DFT results

At the r2SCAN meta-GGA level, cubic K2TbNpO6 (space group Fm-3m, no. 225) (remark: 4f levels left out) shows an energy above hull of 14 meV/atom and a density of 6.07 g/cm³. At the r2SCAN meta-GGA level, the (001) surface of AlTaO4 (space group Pbcn) (ending in 2 O over AlTa) shows a tensile surface stress averaged over directions of 0.5 N/m. At the r2SCAN meta-GGA level, tetragonal LiTlMgF6 (space group P42nm, no. 102) shows an electron mass (in the ab plane) of 0.76 m_e and an electron mass (along c) of 0.77 m_e. At the r2SCAN meta-GGA level, orthorhombic Sc2GaTe (space group Cmcm, no. 63) shows an interband ε2 (3 eV) of 8.0 and an interband ε2 (5 eV) of 10. At the HSE06 hybrid DFT level, a (110) film of Ta8Rh (about 14 Å thick) shows a work function of 4.94 eV. At the r2SCAN+rVV10 level, monoclinic CuMnInSe3 (space group Cm, no. 8) shows a theoretical least direct gap of 0.59 eV. According to r2SCAN meta-GGA, tetragonal SrRhSi3 (space group I4mm, no. 107) has a resistivity times mean free path along worst axis of 19.0 ×10⁻¹⁶ Ω m². According to r2SCAN with HSE06 band edges, the interface between TaB and N-terminated diamond(100) (remark: this method failed its lab check) has an electron barrier of 3.57 eV and a hole barrier of 1.73 eV. According to r2SCAN+rVV10, silver-arsenic-sulfur glass (10 at.% Ag, 17 at.% As and 73 at.% S) (remark: a learned potential made the glass; this method failed its lab check; its conductivities tend to be low) has a Allen-Feldman thermal conductivity (100 K) of 0.162 W/(m K), a Allen-Feldman thermal conductivity (150 K) of 0.175 W/(m K), a Allen-Feldman thermal conductivity (200 K) of 0.180 W/(m K), a Allen-Feldman thermal conductivity (250 K) of 0.183 W/(m K), a Allen-Feldman thermal conductivity (400 K) of 0.186 W/(m K) and a Allen-Feldman thermal conductivity (500 K) of 0.187 W/(m K). At the r2SCAN+rVV10 level, monoclinic K3Pm2SmTe6 (space group C2/m, no. 12) shows a distance to the next valence band of 0.00 eV. According to r2SCAN meta-GGA, orthorhombic Ca4CuAg3 (space group Pmm2, no. 25) has a unscreened plasma energy of free electrons of 4.81 eV, a least unscreened plasma energy over polarisations of 4.11 eV, a lowest plasmon of 8.58 eV, a plasmonic quality −ε1/ε2 at 633 nm of 1.0, a sunlight absorbed by an opaque piece of 29 % and a daylight through a 10 nm film of 43 %. According to DFT (PBEsol), tetragonal Cr4AsP (space group P4/nmm, no. 129) (superlattice with 2/2 periodicity) (remark: not the ground state) has a net magnetic moment of 1.25 μB/atom. According to TASK, tetragonal Cd2GeTe4 (space group I-42m, no. 121) (remark: doubtful) has a hole mass (harmonic mean over directions) of 0.403 m_e. At the r2SCAN+rVV10 level, the 121Sb Mössbauer spectrum of Cs4BeSb2 (space group R-3m) shows an isomer shift against InSb (Sb) of 1.01 mm/s, a quadrupole coupling (Sb) of 1.68 mm/s, a field gradient Vzz (Sb) of -3.83 ×10²¹ V/m² and a field gradient's asymmetry (Sb) of 0.00. According to r2SCAN meta-GGA, VFeRhPt (space group Pmmm) has a volume of 13.7 Å³/atom. At the r2SCAN meta-GGA level, tetragonal Dy5Ru2Bi (space group I4/mcm, no. 140) shows a ratio of the second-greatest to the greatest of the three principal plasma energies of 1, a share of sunlight that a flat surface absorbs of 44 %, a transmittance of daylight through a film 10 nm thick of 23 %, a plasmonic quality −ε1/ε2 at 633 nm of 0.00, a reflectance at 633 nm of 54 % and a contrast of the reflectance between polarisations at 633 nm of 6 points.